formula; space group; system; method; remark; result
orthorhombic PdKRbAs; Ama2; -; r2SCAN+rVV10; -; "mean Bader charge (Rb) 0.71 e; mean Bader charge (K) 0.75 e; mean Bader charge (Pd) -0.47 e; mean Bader charge (As) -0.98 e"
Pb4MnSe2Te3; I4mm; +2.4% biaxial strain in the (001) plane; PBEsol+DMFT; not the ground state; "largest lasting moment of a d shell in the paramagnet 4.860 μB; largest instantaneous moment of a d shell 4.875 μB"
InAlSb2; P-4m2; Sb vacancy; r2SCAN+rVV10 with HSE06 band edges; further charges may be stable; emission width at 300 K (electron capture at charge +1) 0.28 eV
hexagonal Al4Pd6La; P-6m2; -; r2SCAN; -; "interband ε2 (0.5 eV) 56; interband ε2 (0.75 eV) 49; interband ε2 (1 eV) 38; interband ε2 (1.25 eV) 30; interband ε2 (1.5 eV) 23; interband ε2 (2 eV) 13"